NiAuIn (Imma, No. 74) by OFR2 => unit cell volume 216.3 Å³, number of atoms in the cell 12
diphosphorus trisulfide (P-1, No. 2) by PET-MAD-S 1.6+D3(BJ) (machine-learned potential) => unit cell volume 456.9 Å³, number of formula units Z 4, volume per atom 22.84 Å³
In4AlP4Bi (Imm2, No. 44) by DFT (LDA) => unit cell volume (20 atoms) 515.9 Å³
NbWCo2 (P21/m, No. 11) by DFT (r2SCAN) => unit cell volume (Z = 14) 768.9 Å³, volume per atom 13.73 Å³
Ni2SiS4 (Fd-3m, No. 227) by DFT (r2SCAN) => unit cell volume (Z = 8) 881.6 Å³
Zn3CdHg2O6 (Cm, No. 8) by BEEF-vdW => unit cell volume (Z = 2) 333.5 Å³
Mg2CdSe3 (Cmc21, No. 36) by DFT (r2SCAN) => unit cell volume 650.6 Å³, number of atoms in the cell 24
FeRh2Ge (Fm-3m) by SevenNet-0 (machine-learned potential) => unit cell volume 224.9 Å³, number of atoms in the cell 16